formula; space group; theory; remark; result
SrMg2Sn2; I4/mmm; hybrid DFT (HSE06); -; "cell volume (Z = 2) 282.2 Å³; volume per atom 28.22 Å³"
Mn3CoP; P4mm; DFT (r2SCAN); -; "cell volume (Z = 1) 86.30 Å³; volume per atom 17.26 Å³"
Ta4PI; P4mm; optB88-vdW; -; "cell volume (Z = 1) 121.8 Å³; volume per atom 20.30 Å³"
2H-silver cobalt oxide; -; DFT (r2SCAN); -; "cell volume 86.97 Å³; number of atoms in the cell 8"
Ta2AsP; Cm; PET-MAD-S 1.6 (machine-learned potential); -; "cell volume 264.0 Å³; number of formula units Z 4"
LiAgIn2Se4; I-4; DFT-PBEsol; -; "cell volume 424.1 Å³; number of formula units Z 2"
tetragonal Cu₂O₄Sr; I4₁/a, No. 88; r2SCAN+rVV10; -; cell volume (Z = 4) 331.0 Å³
monoclinic AlCo₃Ge₂Mo₂W; Pm, No. 6; DFT (r2SCAN); -; "cell volume 119.1 Å³; number of formula units Z 1"
Hg2STe; Fdd2; DFT (r2SCAN); -; "cell volume 977.8 Å³; number of atoms in the cell 32"
InAuPdSn; P3m1; MACE-MPA-0 (machine-learned potential); -; "cell volume 87.98 Å³; number of formula units Z 1"
orthorhombic B₃CoHf₃Ru₂; Amm2, No. 38; SevenNet-0 (machine-learned potential); -; "cell volume 228.4 Å³; number of atoms in the cell 18; volume per atom 12.69 Å³"
In5AlN6; P3m1; PET-MAD-S 1.6 (machine-learned potential); -; cell volume (Z = 1) 176.1 Å³
orthorhombic GeTh; Pnma, No. 62; DFT (r2SCAN); -; "cell volume 207.0 Å³; number of formula units Z 4"
cubic Ca₄Ni; Pm3̄m, No. 221; HISS; -; cell volume (Z = 1) 179.5 Å³
K2Cd3GeP4; Cm; r2SCAN+rVV10; -; "cell volume (Z = 2) 493.0 Å³; volume per atom 24.65 Å³"
monoclinic AlNaSSe₃Zn₂; Cm, No. 8; MACE-MPA-0 (machine-learned potential); -; "cell volume 389.4 Å³; number of atoms in the cell 16; volume per atom 24.33 Å³"
hexagonal Ge₂Hf₃Ru₃Si; P6̄2m, No. 189; MACE-MPA-0 (machine-learned potential); -; "cell volume 144.7 Å³; number of formula units Z 1"
orthorhombic BaO₄Zn₃; Cmmm, No. 65; MACE-MPA-0 (machine-learned potential); -; cell volume (Z = 2) 265.8 Å³
tetragonal CrPd₄; I4/m, No. 87; DFT-PBEsol; not the ground state; "cell volume 142.9 Å³; number of atoms in the cell 10"
monoclinic CMoNTa; Cm, No. 8; DFT (r2SCAN); -; "cell volume 84.88 Å³; number of atoms in the cell 8"
tetragonal AlHf₂; I4/mcm, No. 140; DFT (LDA); -; "cell volume 230.4 Å³; number of atoms in the cell 12"
orthorhombic sodium manganese trifluoride (NaMnF₃); Imma, No. 74; DFT (r2SCAN); -; cell volume (20 atoms) 258.6 Å³
monoclinic Al₂NPTi₆; C2/m, No. 12; PET-OMat-S (machine-learned potential); -; "cell volume 309.1 Å³; number of atoms in the cell 20"
Be4MoO3N2; Pmn21; DFT (r2SCAN); -; cell volume (20 atoms) 157.4 Å³